Calculated properties

Q: What does r2SCAN meta-GGA give for La5Co2Ge (No. 140)?
A: The total magnetic moment is 0.00 μB per formula unit.

Q: What does r2SCAN meta-GGA give for AuHf4Te8 (No. 156)?
A: The total magnetic moment is 0.00 μB per formula unit.

Task: estimate the HSE06+D3 result for InTeI (No. 58).
Answer: total magnetic moment 0.00 μB per formula unit

Task: estimate the DFT-LDA result for MnMoP2 (No. 194) (remark: other calculations of this phase find no net moment).
Answer: total magnetic moment 1.15 μB per formula unit